According to r2SCAN meta-GGA, monoclinic Sn2OF5 (C2) has a calculated VBM–CBM gap of 0.00 eV.